First-principles data

tetragonal MgSnP₂ (I4̄2d) was studied in DFT-r2SCAN, where its mean electron effective mass equals 0.19 electron masses.
orthorhombic AgInTiS₃ (Cmcm) was studied in DFT-HSE06, where its calculated band gap equals 0.4 eV.